First-principles data

compound; symmetry; functional; result
In₂V₂O₇; Cm, monoclinic; r2SCAN+U; "conventional cell volume (Z = 2) 293.5 Å³; volume per atom 13.34 Å³"
L10 NiPt; P4/mmm; PBE; "cell volume V 26.78 Å³; number of formula units Z 1"
SnVO₂; Cmcm, orthorhombic; r2SCAN+U+rVV10; "unit cell volume 252.2 Å³; number of atoms in the cell 16"
Na₂LiBi; P6₃/mmc, hexagonal; PBEsol; unit-cell volume (Z = 2) 215.4 Å³
Sc3P2Te; P63/mmc; r²SCAN; unit cell volume (12 atoms) 249.1 Å³
CsCo₂₄Ge₂₆; Pm, monoclinic; r²SCAN; unit-cell volume (Z = 1) 796.1 Å³
CuVO3; R3c; r2SCAN+U; unit-cell volume (hexagonal axes, 30 atoms) 293.1 Å³
Ag6N2O6SeS; R3; r²SCAN; "unit-cell volume (hexagonal axes) 697.6 Å³; number of atoms in the cell 48; volume per atom 14.53 Å³"
Ca₃ZnO; Pm3̄m, cubic; PET-OMat-S (machine-learned potential); cell volume V (Z = 1) 113.8 Å³
Zr₄AsS₅; C2/m, monoclinic; PBEsol; "cell volume V 418.0 Å³; number of formula units Z 2; volume per atom 20.90 Å³"
CsRb₃Te₂; P4̄m2, tetragonal; HSE06; "unit cell volume 325.6 Å³; number of formula units Z 1"
Fr₂RuBr₆; Fm3̄m, cubic; r2SCAN+rVV10; "unit cell volume 1226 Å³; number of atoms in the cell 36; volume per atom 34.06 Å³"
NiPdGeSi; Pm, monoclinic; LDA; unit cell volume (8 atoms) 107.8 Å³
Nd₂Sb₃Te; P4mm, tetragonal; r2SCAN+rVV10; "unit cell volume (6 atoms) 176.5 Å³; volume per atom 29.41 Å³"
Ba₃MoWO₉; R3c, rhombohedral; PBEsol; "unit-cell volume (hexagonal axes) 1218 Å³; number of atoms in the cell 84; volume per atom 14.50 Å³"
NdY₂O₄Cl; P4/mmm, tetragonal; PBE; "cell volume 142.4 Å³; number of atoms in the cell 8; volume per atom 17.80 Å³"